Calculated properties

r²SCAN predicts that CaBiO3 (P2_1/c, monoclinic) (remark: has imaginary modes) has a softest phonon mode frequency (negative if unstable) of -67 cm-1, a phonon cut-off frequency ν_max of 597 cm-1 and a frequency of the highest longitudinal optical (LO) mode at the Γ point of 582 cm-1.

r²SCAN+rVV10 predicts that Ba4Hf3S10 (I4/mmm, tetragonal) (remark: has imaginary modes) has a softest phonon mode frequency (negative if unstable) of -82 cm-1, a phonon cut-off frequency ν_max of 471 cm-1 and a frequency of the highest longitudinal optical (LO) mode at the Γ point of 421 cm-1.

r²SCAN gives MgSn(SO4)2 (C2/m) (remark: has imaginary modes) a softest phonon mode frequency (negative if unstable) of -81 cm-1, a phonon cut-off frequency ν_max of 1288 cm-1 and a frequency of the highest longitudinal optical (LO) mode at the Γ point of 1288 cm-1.

r²SCAN gives Ag4Cu3F10 (I4/mmm) (remark: has imaginary modes) a softest phonon mode frequency (negative if unstable) of -320 cm-1.

r²SCAN gives KHg(SCN)3 (P21/m) (remark: has imaginary modes) a softest phonon mode frequency (negative if unstable) of -24 cm-1, a phonon cut-off frequency ν_max of 2182 cm-1 and a frequency of the highest longitudinal optical (LO) mode at the Γ point of 2182 cm-1.

r²SCAN gives RbK2IrH6 (Fm-3m, cubic) (remark: has imaginary modes) a softest phonon mode frequency (negative if unstable) of -137 cm-1 and a phonon cut-off frequency ν_max of 2145 cm-1.

r²SCAN gives Au2B2Se3S (C2, monoclinic) (remark: has imaginary modes) a softest phonon mode frequency (negative if unstable) of -24 cm-1, a phonon cut-off frequency ν_max of 627 cm-1 and a frequency of the highest longitudinal optical (LO) mode at the Γ point of 606 cm-1.